Calculated properties

LiC (P-6m2); DFT-PBE; unit cell volume (Z = 1) 16.57 Å³
magnesium sulfide (MgS) (R3m); DFT-r2SCAN; unit cell volume (hexagonal axes) 408.4 Å³; number of atoms in the cell 18
alpha-bismuth ferrite; DFT-r2SCAN; unit cell volume (hexagonal axes) 373.6 Å³; number of formula units Z 6
LaAg6Si2 (P4/mmm); PET-OMAD-S (machine-learned potential); unit cell volume 162.2 Å³; number of formula units Z 1